Calculated properties

Be7SiB2C2 (P-4m2); r²SCAN+rVV10; ρ<sub>calc</sub> 2.48 g cm⁻³; atomization energy per atom 5.13 eV/atom
hexagonal Sc<sub>2</sub>Al<sub>3</sub>C<sub>3</sub>N (P6<sub>3</sub>/mmc); r2SCAN; ρ<sub>calc</sub> 3.53 g cm⁻³; energy above the lowest-energy combination of other phases 15 meV per atom; atomization energy per atom 6.01 eV/atom
orthorhombic Ti<sub>2</sub>Be<sub>2</sub>Al (Fdd2); r2SCAN; ρ<sub>calc</sub> 3.49 g cm⁻³; energy above the lowest-energy combination of other phases 116 meV per atom; atomization energy per atom 4.32 eV/atom; DOS at the Fermi level 0.54 per eV per atom
rhombohedral La<sub>2</sub>Lu<sub>3</sub>P<sub>4</sub> (R-3m); PBE; ρ<sub>calc</sub> 6.79 g cm⁻³; energy above the lowest-energy combination of other phases 48 meV per atom; atomization energy per atom 5.24 eV/atom; DOS at the Fermi level 0.52 per eV per atom
monoclinic Na<sub>6</sub>Ge<sub>2</sub>O<sub>7</sub> (C2/c); r2SCAN; ρ<sub>calc</sub> 3.22 g cm⁻³; energy above the lowest-energy combination of other phases 26 meV per atom; atomization energy per atom 4.15 eV/atom
orthorhombic AgBa<sub>2</sub>O<sub>3</sub> (Immm); r2SCAN; ρ<sub>calc</sub> 6.55 g cm⁻³; energy above the lowest-energy combination of other phases -44 meV per atom; atomization energy per atom 4.62 eV/atom
monoclinic Rb<sub>4</sub>K<sub>2</sub>Fe<sub>2</sub>O<sub>5</sub> (C2/m); r2SCAN; ρ<sub>calc</sub> 3.67 g cm⁻³; atomization energy per atom 3.61 eV/atom
hexagonal Ta<sub>4</sub>Cu<sub>3</sub> (P6/mmm); r2SCAN; ρ<sub>calc</sub> 14.33 g cm⁻³; atomization energy per atom 6.20 eV/atom; DOS at the Fermi level 0.68 per eV per atom